First-principles data

Hg4PbSe4Te in Imm2, No. 44; DFT (PBEsol); volume of the unit cell (Z = 2): 635.4 Å³
NaBaNb2O6 in P4/mmm, No. 123; DFT (r2SCAN); conventional cell volume: 130.8 Å³; number of formula units Z: 1; volume per atom: 13.08 Å³
R8 elemental silicon in R-3, No. 148; MACE-MPA-0 (machine-learned potential) (remark: doubtful: this method may have relaxed the cell to another structure than the given one); unit cell volume (hexagonal axes, 24 atoms): 441.9 Å³
Fe2Si3Ge5As3P5 in P1, No. 1; DFT (PBEsol); cell volume: 311.1 Å³; number of formula units Z: 1
YMn2GeSi in I4mm, No. 107; DFT (r2SCAN) (remark: doubtful); cell volume V (Z = 2): 163.6 Å³
BaPdSi2 in Pmmn, No. 59; DFT (r2SCAN); volume of the unit cell: 182.7 Å³; number of atoms in the cell: 8
LiAgB2Te4 in I-4, No. 82; optB86b-vdW; unit cell volume (16 atoms): 379.7 Å³
LiRhSe2 in P-3m1; N12; cell volume V (4 atoms): 69.87 Å³
ZnSnO2 in Imma, No. 74; MACE-MPA-0+D3(BJ) (machine-learned potential); unit cell volume: 274.7 Å³; number of formula units Z: 4
W3O6(BO3)2 in P1, No. 1; DFT (PBEsol); unit cell volume: 248.5 Å³; number of atoms in the cell: 17; volume per atom: 14.62 Å³
Ba2Au2HfS5 in C2/m, No. 12; DFT (PBEsol); volume of the unit cell (20 atoms): 463.5 Å³
Mg2NbN3 in C2/c, No. 15; hybrid DFT (HSE06); volume of the conventional unit cell (Z = 4): 292.3 Å³
BaFe(PO4)F2 in P21/c, No. 14; r2SCAN+U; unit-cell volume: 470.9 Å³; number of formula units Z: 4
Zr5Sn3B in P63/mcm; DFT (r2SCAN); unit cell volume: 369.2 Å³; number of formula units Z: 2
LaSc2In2N5 in C2/m; PET-OMAD-S (machine-learned potential); unit-cell volume: 260.4 Å³; number of formula units Z: 2
Rh6PdPt in P4/mmm, No. 123; DFT (r2SCAN); volume of the unit cell: 112.4 Å³; number of atoms in the cell: 8
Lu2NiZnSi2 in Pmm2, No. 25; PET-OMat-S (machine-learned potential); volume of the unit cell (Z = 1): 107.4 Å³
LuMn6Se8 in Fm-3m, No. 225; hybrid DFT (HSE06) (remark: not the ground state); cell volume: 1884 Å³; number of atoms in the cell: 60
Fr2AgPbF6 in Fm-3m; DFT (r2SCAN); cell volume: 798.8 Å³; number of formula units Z: 4
Ti3Cu3S8 in R-3m, No. 166; DFT (PBEsol); unit cell volume (hexagonal axes, 42 atoms): 716.4 Å³; volume per atom: 17.06 Å³
MoPt2Ni in P4/mmm, No. 123; EAM (force field); cell volume: 56.69 Å³; number of formula units Z: 1; volume per atom: 14.17 Å³
NaNCO in R3m; OFR2; volume of the conventional unit cell (hexagonal axes, Z = 3): 163.2 Å³
ordered ZrBr2.5Cl1.5 in P1, No. 1; DFT (LDA); conventional cell volume (10 atoms): 283.0 Å³
ZrRuAl2 in F-43m, No. 216; SCAN+rVV10; unit-cell volume (Z = 4): 252.0 Å³
Mg2TiGeO6 in R3, No. 146; rigid-ion Morse (force field); unit cell volume (hexagonal axes): 303.6 Å³; number of formula units Z: 3
Pd4Al3In5 in P-43m, No. 215; DFT (r2SCAN); cell volume V: 242.2 Å³; number of formula units Z: 1; volume per atom: 20.18 Å³
MoC2 in P6222, No. 180; PET-MAD-S 1.6 (machine-learned potential); cell volume: 79.72 Å³; number of formula units Z: 3
Pb3GeSn2 in Imm2, No. 44; PBE+D3; unit cell volume (12 atoms): 450.0 Å³
Ta5Nb3Pt4 in I4mm, No. 107; hybrid DFT (HSE06); unit cell volume: 409.7 Å³; number of formula units Z: 2
AmVSiO5 in P-1, No. 2; r2SCAN+U; unit cell volume (Z = 2): 190.4 Å³
Sc2InGaO6 in P-6m2, No. 187; DFT (PBEsol); unit cell volume: 120.8 Å³; number of formula units Z: 1
magnesium germanium diphosphide (MgGeP2) in I-42d, No. 122; DFT (PBE); unit-cell volume (16 atoms): 360.6 Å³; volume per atom: 22.54 Å³